PBEsol predicts that ZrV3 (Fm-3m) has a cell volume (16 atoms) of 239.8 Å³.
r2SCAN predicts that vacancy-ordered double perovskite Cl6Cs2Te has a cell volume V (36 atoms) of 1182 Å³.
r2SCAN+D3(BJ) gives Ge2NbRu4Si2Zr2 (Immm) a volume of the unit cell (Z = 2) of 341.1 Å³.
PBEsol gives Al4CoNiPt2 (Pmmm) a cell volume (Z = 1) of 103.5 Å³.